At the r2SCAN+rVV10 level, orthorhombic CdSmCsTe$_3$ [Cmcm, No. 63] shows a C44 of 7.3 GPa, a C55 of 17.6 GPa and a C66 of 15.0 GPa. At the rev-vdW-DF2 level, triclinic Si$_2$Te$_3$S [P1, No. 1] (remark: doubtful: the cell and its end members may not have kept one structure) shows a ΔE$_{mix}$ vs. Ibam SiS$_2$ and Ibam SiTe$_2$ of 25.24 meV atom⁻¹. At the r2SCAN+U level, corundum-type V$_2$O$_3$ shows a lowest optical phonon frequency of 223 1/cm. According to r2SCAN+U, orthorhombic BaMnO$_4$B [Pnma, No. 62] has an E$_{hull}$ of 0.0 meV atom⁻¹ and a density of 4.96 g/cm^3. According to r2SCAN+rVV10, monoclinic Cu$_3$Te$_4$ [C2/m, No. 12] has a C44 of 15.6 GPa, a C55 of 12.8 GPa, a C66 of 11.0 GPa, a C15 of -8.6 GPa, a C25 of 1.6 GPa and a C35 of -8.4 GPa. According to revTPSS, trigonal LaMg$_2$As$_2$ [P-3m1, No. 164] (+3% biaxial strain in the (0001) plane) has a mean density of states in a window of roughly ±0.2 eV centred on E$_F$ of 0.403 states/eV per atom. According to anisotropic Eliashberg theory in r2SCAN, rhombohedral Cu$_2$RhBa [R3m, No. 160] has a T$_c$ (anisotropic Eliashberg, r2SCAN) of 0.0 K. According to r²SCAN, orthorhombic Rh$_6$Mo$_5$V [Immm, No. 71] has a reflectance (λ = 450 nm) of 67 %, a reflectance (λ = 550 nm) of 66 %, a reflectance (λ = 633 nm) of 67 % and a reflectance (λ = 650 nm) of 67 %. At the r²SCAN level, cubic IrFe$_4$Mo [F-43m, No. 216] shows a Mo-site V$_{zz}$ of 0.00 ×10²¹ V/m², a Fe-site V$_{zz}$ of -5.10 ×10²¹ V/m², an asymmetry parameter η of the Fe EFG tensor of 0.00 and an Ir-site V$_{zz}$ of 0.00 ×10²¹ V/m². According to r²SCAN, Hf4ZnAl [C2/m] has an elastic shear modulus of 63.3 GPa, a modulus of elasticity in tension of 161 GPa, a transverse contraction ratio of 0.27, a density of 11.2 g/cm^3, an incompressibility K of 117 GPa and an A$_U$ of 2.2. At the r²SCAN level, rhombohedral TaLa$_2$NaO$_6$ [R3, No. 146] shows a static dielectric constant of 22.6. According to r²SCAN, Pt2NiAl [Cmmm] has a Ni-site V$_{zz}$ of 1.54 ×10²¹ V/m², a Ni quadrupolar coupling constant C$_Q$ (absolute value) of 6.02 MHz, a highest pure quadrupole resonance frequency of nickel of 3.06 MHz, an Al-site V$_{zz}$ of -0.76 ×10²¹ V/m² and an asymmetry parameter η of the Al EFG tensor of 0.65.